DFT results

Q: What does GGA-PBEsol give for Pb substituting for In in Zr3Pd2In [P4/mmm] (1 in 4) (remark: doubtful: it relaxed to a cell whose proportions differ from the given one's by over 8%)?
A: The near-Fermi-level density of states (DOS, window half-width ≈ 0.4 eV) is 0.882 states/eV per atom.

Q: What does r²SCAN give for Y3Li4Ge4 [Immm, no. 71] (at the lattice parameters of Y3Cu4Ge4)?
A: The near-Fermi-level density of states (DOS, window half-width ≈ 0.4 eV) is 0.213 states/eV per atom, the G_H is 62.86 GPa, the Hill-averaged Young's modulus is 151.4 GPa, the ν_VRH is 0.204, the aggregate compressional wave velocity V_P is 5.787 km/s and the polycrystalline transverse sound velocity is 3.529 km/s.

Task: estimate the TM result for Ta substituting for Nb (site 1 of 2) in NbIr [Pmma] (1 in 12).
Answer: near-Fermi-level density of states (DOS, window half-width ≈ 0.4 eV) 0.859 states/eV per atom

Task: estimate the GGA-PBEsol result for Nb2Fe [I4/mmm, no. 139].
Answer: near-Fermi-level density of states (DOS, window half-width ≈ 0.4 eV) 0.941 states/eV per atom, spin polarisation of the electronic states near the Fermi level 27.65 %, maximum atom-resolved spin moment 1.089 μB, spin-orbit-induced magnetic anisotropy energy (positive for an easy axis) 0.004 meV atom⁻¹, E_MCA/V (easy axis positive) 0.043 MJ/m³ and orbital moment of the most magnetic element 0.026 μB

Task: estimate the GGA-PBEsol result for Sn6S5 [C2/m, no. 12] (under uniaxial strain of +1.6% in the [001] direction, other dimensions fixed).
Answer: near-Fermi-level density of states (DOS, window half-width ≈ 0.4 eV) 0.306 states/eV per atom, ΔE vs. the undeformed cell 1.210 meV atom⁻¹ and uniaxial stress (+ tensile, − compressive) 1.073 GPa

Q: What does rSCAN give for HfMo3Cr2N6 [P3m1]?
A: The near-Fermi-level density of states (DOS, window half-width ≈ 0.4 eV) is 0.557 states/eV per atom.

Q: What does HSE give for Nb substituting for Sc in CaScTiPt2 [I-4m2] (1 in 5)?
A: The near-Fermi-level density of states (DOS, window half-width ≈ 0.4 eV) is 0.541 states/eV per atom.

Task: estimate the GGA-PBEsol result for rubidium replacing barium in BaSr2SnN [P2/m, no. 10] (on 1 of 6 sublattice sites).
Answer: near-Fermi-level density of states (DOS, window half-width ≈ 0.4 eV) 0.917 states/eV per atom